B6Sb (R-3m) was studied in PET-OMAD-S (machine-learned potential), where its polycrystalline shear modulus in the Voigt-Reuss-Hill approximation equals 124.9 GPa, its Young's modulus (Voigt–Reuss–Hill average) equals 296.0 GPa, its elastic tensor component C11 equals 359.9 GPa, its elastic tensor component C12 equals 120.9 GPa, its elastic tensor component C13 equals 39.95 GPa and its elastic tensor component C33 equals 306.4 GPa. Within HSE06+SOC, n-type carriers in Ba4SeS3 (Cmmm) is found to have a thermoelectric power at 600 K and a carrier density of 1e+18 cm⁻³ of -588 μV/K, a thermoelectric power at 600 K and a carrier density of 1e+19 cm⁻³ of -391 μV/K, a thermoelectric power at 600 K and a carrier density of 1e+20 cm⁻³ of -201 μV/K and a thermoelectric power at 600 K and a carrier density of 1e+21 cm⁻³ of -63 μV/K. Within r2SCAN+U, cobalt chromate (Pnma) is found to have a theoretical minimum direct energy gap of 1.66 eV. Within r2SCAN+rVV10, Ag2SiTeS4 (P1) is found to have an occupied Te 5p band center relative to the valence band maximum of -3.33 eV, a sulfur 3p occupation number per atom of 4.7 and an occupied S 3p band center relative to the valence band maximum of -3.23 eV. LaRbO2 (R3m) was studied in GGA-PBEsol, where its polycrystalline shear modulus in the Voigt-Reuss-Hill approximation equals 21.70 GPa, its Young's modulus (Voigt–Reuss–Hill average) equals 58.77 GPa, its elastic tensor component C11 equals 154.4 GPa, its elastic tensor component C12 equals 56.27 GPa and its elastic tensor component C13 equals 22.32 GPa. Within HSE06+SOC, the interface of GaSb with In0.5625Al0.4375As, (001) orientation, at the in-plane lattice constant of In0.54Al0.46As is found to have an E_c(In0.5625Al0.4375As) - E_c(GaSb) of -0.456 eV, an E_v(GaSb) - E_v(In0.5625Al0.4375As) of 1.09 eV, a theoretical band gap of GaSb of 0.653 eV and a theoretical band gap of In0.5625Al0.4375As of 1.29 eV. Within r2SCAN+rVV10, Y8BTe4S3 (R-3m) is found to have a ρλ along the worst axis of 84.0 ×10⁻¹⁶ Ω m². Within GGA-PBEsol, AgAuSn (F-43m) is found to have a B_0 of 90 GPa.